r²SCAN+rVV10 shifted to the HSE06 gap run on C6H16N2O7P2Zn in P-1 finished: long-wavelength limit of the optical refractive index n∞ = 1.62, high-frequency dielectric constant = 2.62, index of refraction n for 589 nm light = 1.63, optical birefringence (λ → ∞) = 0.018, birefringence Δn at 589 nm = 0.019, Abbe value = 73
DFT-LDA run on NiAl in Cmcm finished: N(E) within ~0.2 eV of EF = 0.405 states/eV per atom, average electron speed at the Fermi level = 6.237 10⁵ m/s
r2SCAN meta-GGA run on BiGd3O7(010) in P-1, top layer O, then O and 2 O, from the bulk band edges finished: surface EA = 4.2 eV
r²SCAN+rVV10 run on F-43m TiCoSb(110) covered by Fd-3m YRh2(110) finished: smallest cross-interface atomic separation = 2.35 angstrom, interfacial dipole energy = 0.03 eV
HSE06 hybrid DFT run on Ga2Te3 in I41md, (001)-plane biaxial strain: +1.5% finished: computed minimum direct energy gap = 1.919 eV
HSE06 + spin-orbit coupling run on BeMgP4Sn2 in I-4 finished: S (undoped, 900 K) = -125 μV K⁻¹
r2SCAN meta-GGA run on FePd12Al3 in P4/mmm finished: N_3d(EF) of Fe in states/(eV·Fe atom) = 0.47, N_4d(EF) of Pd in states/(eV·Pd atom) = 0.72, N_3p(EF) of Al in states/(eV·Al atom) = 0.13
r²SCAN+rVV10 run on P63/mmc Co(10-10) covered by P42/mnm MoO2(100) finished: work of separation W_sep = 1.85 J/m2, smallest cross-interface atomic separation = 1.92 angstrom, contact potential difference = 1.49 eV
HSE06 hybrid DFT run on SrCa3Ru2O8 in Iba2 finished: computed spin-resolved band gap (one channel) = 2.64 eV
MACE-MPA-0 (machine-learned potential) run on V3RuNi3Si5 in R3m (remark: without LO-TO splitting) finished: highest Γ-point phonon frequency = 312 cm⁻¹
DD-RSH-CAM run on BCu2GaS4 in I-4, copper vacancy defect, 2c site (0, 0.5, 0.25) finished: (0/-) level relative to the valence band maximum = 0.82 eV, (0/-) level's depth below the conduction band minimum = 2.71 eV
r2SCAN meta-GGA run on SmEuCuS3 in Pnma (remark: 4f levels left out) finished: energy above the convex hull = 0.0 meV per atom, calculated density = 5.83 g/cc, M_tot (excl. Sm 4f) = 0.00 μB per formula unit
r²SCAN + spin-orbit coupling run on FeIr2Zr3 in Cmmm finished: orbital moment per Fe atom (M ∥ c) = 0.034 μ_B
r2SCAN meta-GGA run on CrHfW in Imma finished: CIELAB lightness = 84, a* = -2, colour coordinate b* = 4, CIELAB chroma C* = 4
r²SCAN+rVV10 run on Au2BaSbSe4 in I222, 121Sb nuclear gamma resonance (NGR) spectrum finished: isomeric shift of Sb referred to InSb = -4.77 mm/s, e²qQ for Sb = -0.77 mm/s, electric field gradient (EFG) Vzz at antimony nuclei = 1.76 ×10²¹ V/m², asymmetry parameter η of the Sb EFG tensor = 0.66
HISS run on Co3SiTa2(10-10) in P63/mmc, 4.2 Å thick layer finished: electron work function = 4.0 eV